Computed values

With DFT-LDA, we obtain for AuAlSe2 [P42/m, No. 84] a conventional cell volume of 205.6 Å³ and a number of formula units Z of 2.